Calculated properties

r2SCAN meta-GGA gives F4YbZn (P2_1/c) a DOS at the Fermi level (SOC included) of 0.92 per eV per atom.
vdW-DF-cx gives Ga3Ir2Mg3Rh (P-62m) a density of states within about 0.2 eV of the Fermi energy of 0.378 states/eV per atom.
r2SCAN meta-GGA predicts that RhTa5W4 (P4/mmm) has an Im ε_inter at ħω = 3 eV of 17 and an Im ε_inter at ħω = 5 eV of 19.
r2SCAN meta-GGA gives ordered Ta0.5Nb0.5Co2 (F-43m) a 5d-projected local density of states at the Fermi level per eV per tantalum atom of 0.65, a 4d-projected local density of states at the Fermi level per eV per niobium atom of 0.69 and a 3d-projected local density of states at the Fermi level per eV per cobalt atom of 0.52.
r2SCAN meta-GGA predicts that La2Pt4Al5 (Fmmm) has a DOS at the Fermi level (SOC included) of 0.35 per eV per atom and a cohesive energy Ec including the spin-orbit interaction of 5.27 eV/atom.
r2SCAN+U gives double perovskite La2MnO6Zn an averaged La self-IFC of 175 N/m, an averaged Zn self-IFC of 156 N/m, an averaged Mn self-IFC of 453 N/m and an averaged O self-IFC of 168 N/m.
r2SCAN meta-GGA predicts that CNSc6Sn2 (P4/mmm) has a reflectivity (450 nm) of 39 %, a reflectivity (550 nm) of 41 %, a reflectivity (633 nm) of 37 % and a reflectivity (650 nm) of 39 %.
revTPSS predicts that AlIn3P3Sb (R3m) (remark: doubtful: it includes the strain energy of another functional's geometry) has an E_form of -0.16 eV/atom.
r2SCAN meta-GGA gives Li3MnN2 (Cmcm) a net magnetization of 0.00 μ_B/atom.
HSE06 hybrid DFT gives SZr (P4/nmm) an E_form of -1.62 eV/atom.
r2SCAN meta-GGA predicts that MgNiSn3 (Cmmm) has a Ni quadrupolar coupling magnitude of 8.35 MHz and a Ni NQR frequency ν_NQR (highest line) of 4.22 MHz.
r2SCAN meta-GGA gives Be12Mo (I4/mmm) a reflectivity (450 nm) of 43 %, a reflectivity (550 nm) of 40 %, a reflectivity (633 nm) of 53 % and a reflectivity (650 nm) of 55 %.
r2SCAN meta-GGA predicts that MoRu3Y2 (R-3m) has a maximum ρλ over the transport axes of 13.1 ×10⁻¹⁶ Ω m² and a transport spin polarisation of 14 %.
r2SCAN meta-GGA predicts that La7Pt2Te2 (Imm2) has a g(EF) of 0.86 per eV per atom.
r2SCAN+rVV10 with HSE06 band edges predicts that Cu(001) on CaMoO4(112) (scheelite structure) has an electron injection barrier of 0.62 eV.
r2SCAN+D4 predicts that AlGeTe (R-3m) has a lattice thermal conductivity along the a axis at 300 K from the Boltzmann transport equation with r2SCAN of 29.09 W/m-K, a κL along b at 300 K (r2SCAN, phonon BTE) of 29.09 W/m-K, a κL,c(300 K) from DFT (r2SCAN) + phonon BTE of 1.73 W/m-K, a four-phonon contribution to the total scattering rate of heat-carrying phonons at 300 K (BTE, r2SCAN) of 9.5 %, a cutoff MFP giving half of the total lattice thermal conductivity at 300 K by the BTE with the r2SCAN meta-GGA of 111.3 nm and an isotope-pure κph at T = 300 K, averaged over directions (BTE, r2SCAN) of 22.61 W/m-K.
SevenNet-l3i5+D3(BJ) (machine-learned potential) gives Ba3Ga2O6 (I4/mmm) (at 20 GPa) an atomic volume of 13.6 Å3/atom.
r2SCAN meta-GGA predicts that dilute-limit Si incorporation in C6Hf5Ta (C2/m) (remark: it replaces C) has a solution enthalpy at the solid solubility limit of 3.10 eV and a relaxation volume ΔV_rel of 11.5 Å³ per solute atom.
r2SCAN meta-GGA gives AsDyORu (P4/nmm) a λep of 0.21, a relative contribution of the three lowest phonon branches to λ of 33 %, a critical temperature for superconductivity with the 4f electrons treated as nonmagnetic of 0.00 K, an anisotropic superconducting Tc neglecting 4f magnetic moments of 0.00 K, an electronic specific heat coefficient γ including electron-phonon enhancement of 2.7 mJ/(K² mol of formula units) and a total density of states at EF (spin up + spin down) of 0.23 per eV per atom.
revPBE0 gives Se2Si (Ibam) (at p = 6 GPa) a theoretical electronic band gap of 2.84 eV. Experiment gives Se2Si (phase not stated) at ambient pressure a band gap of 2.4 eV.
r2SCAN with HSE06 band edges gives N substituting for O in y-O7Si2Y2 (2e (0.99, 0.25, 0.34)) a zero-phonon energy for electron capture at a centre of charge 0 of 4.99 eV, a relaxation energy for electron capture in charge state 0 of 1.34 eV, a ⟨ħω⟩ (e⁻ capture, initial q = 0) of 77 meV, a Huang–Rhys factor S (lower bound, electron capture, q = 0) of 17.5 and a peak emission energy Eem for electron capture at charge 0 (if radiative) of 3.65 eV.
r2SCAN+rVV10 and r2SCAN predicts that BiPSr3 (Pnma) has an average energy of the polar longitudinal-optic modes of 17 meV.
r2SCAN meta-GGA gives CuPt2Sn (Pmmn) an average Bader charge of Pt of -0.70 e, an average Bader charge of Cu of 0.34 e and an average Bader charge of Sn of 1.06 e.
r2SCAN+rVV10 predicts that Ca2Rb3Te6U (C2/m) has a hole effective mass along the a axis of 2.0 m_0, a mh* (∥ b) of 7.0 m_0 and a hole effective mass mh* normal to the (001) plane of 14 m_0.
r2SCAN meta-GGA gives La4RhAl (F-43m) a logarithmic volume derivative of the magnetic moment of -0.19.
HSE06 hybrid DFT predicts that Li3NbO4 (C2/m) has a theoretical min. direct gap of 3.92 eV and a theoretical band gap including spin-orbit coupling of 3.85 eV.
r2SCAN+U gives CoO6OsPb (P312) a distance to the convex hull of 31 meV atom⁻¹, a crystal density of 8.01 g/cc and a heat of formation with spin-orbit effects included of -1.183 eV/atom.
r2SCAN with spin–orbit coupling gives Mn2Pt9Zr (P4/mmm) a spin part of the magnetisation of 0.60 T.
HSE06 hybrid DFT gives Cd2GeP4Sn (I-4) (remark: doubtful: it includes the strain energy of another functional's geometry) an E_form of -0.16 eV/atom.
r2SCAN meta-GGA gives B2BaO6Po (R-3) an average QTAIM atomic volume of Ba of 25.0 Å3, an average QTAIM atomic volume of B of 1.7 Å3, an average QTAIM atomic volume of Po of 15.4 Å3 and an average QTAIM atomic volume of O of 16.5 Å3.
r2SCAN meta-GGA gives CuZnSeS (R3m) a theoretical electronic band gap of 0.00 eV.
r2SCAN+rVV10 gives a (110)-oriented surface of ordered AuBr0.5Cl1.5 (P-1) a WF of 6.54 eV.